Simulation summary

crystal; method; remark; ε∞; static dielectric constant κ
non-crystalline HfO2-Al2O3 (molar ratio 77.3:22.7); r²SCAN+rVV10; a learned potential made the glass; 3.91; 17.1
non-crystalline S40As37Ga23; r²SCAN+rVV10; a learned potential made the glass; 8.05; 13.3
non-crystalline Al2O3-La2O3-Nb2O5 (molar ratio 61:27:12); r²SCAN+rVV10; a learned potential made the glass; 3.54; 15.8
non-crystalline Se52As35Ge13; r²SCAN+rVV10; a learned potential made the glass; 7.59; 10.7
non-crystalline Ta2O5-Bi2O3 (molar ratio 76:24); r²SCAN+rVV10; a learned potential made the glass; 4.42; 22.4
non-crystalline Ta2O5-Nb2O5 (45 mol% Nb2O5, balance Ta2O5); r²SCAN+rVV10; "a learned potential made the glass; the cells have voids"; 4.26; 22.8
non-crystalline Al2O3-ZrO2-SiO2 (molar ratio 53.8:36.9:9.2); r²SCAN+rVV10; a learned potential made the glass; 3.29; 11.6
amorphous Si57Ba25Al12B6 oxynitride with 57% N; r²SCAN+rVV10; a learned potential made the glass; 3.35; 9.84
amorphous Si69Al20Zr11 oxynitride with 31% N; r²SCAN+rVV10; a learned potential made the glass; 3.18; 7.70
amorphous Hf51Si38Al11 oxide; r²SCAN+rVV10; a learned potential made the glass; 3.31; 10.7
non-crystalline Al0.75Si0.25O0.65N0.65; r²SCAN+rVV10; a learned potential made the glass; 3.51; 9.59
amorphous Zn53In34Al13 oxide; r²SCAN+rVV10; a learned potential made the glass; 4.13; 14.3
non-crystalline ZnO-GeO2-MgO-Ga2O3 (molar ratio 56:31.1:9.3:3.6); r²SCAN+rVV10; a learned potential made the glass; 3.56; 11.2
non-crystalline La2O3-Al2O3-TiO2-Nb2O5 (molar ratio 53.2:19.8:19.8:7.2); r²SCAN+rVV10; a learned potential made the glass; 4.04; 21.7
non-crystalline Te58Sb35Ge7; r²SCAN+rVV10; a learned potential made the glass; 19.1; 47.1